crystal & symmetry & system & method & remark & result \\
\hline
Mg$_2$P$_2$Pd$_5$ & P4/mmm, tetragonal & - & DFT (r2SCAN) & - & calculated band gap 0.00 eV \\
CsNa2LiH4 & Cmcm & - & DFT (r2SCAN) & - & nearest neighbours (Li–H) 1.87 Å; nearest neighbours (Na–H) 2.36 Å; nearest neighbours (Cs–H) 3.07 Å \\
Nb$_2$O$_6$Sn & R3m, rhombohedral & - & DFT (r2SCAN) & - & isochoric specific heat at 298 K 0.436 J/(g K) \\
Ba3Al4O9 & P-1 & Si on Al's site, site 2i at 0.26 0.72 0.43, in the growth that favours it most & r²SCAN with HSE06 band edges & further charges may be stable & formation energy with Fermi level at valence band top (charge +1) -3.15 eV; formation energy with Fermi level at valence band top (charge -1) 7.56 eV \\
O$_6$PbSr$_2$Zr & C2/m, monoclinic & - & hybrid DFT (HSE06) & - & calculated band gap 3.79 eV \\
MoS$_3$Se$_3$W$_2$ & Cm, monoclinic & - & evGW@r²SCAN & - & calculated band gap 1.50 eV \\
Ag$_4$Al$_5$ & P$\bar{1}$, triclinic & - & DFT-PBEsol & - & volume 16.2 Å³ per atom \\
Ca$_2$H$_4$Pd(100) surface & I4/mmm, tetragonal & 3.5 Å film & DFT (r2SCAN) & - & distance between the film's outermost nuclei 4.100 Å; shortest distance between two atoms 1.666 Å \\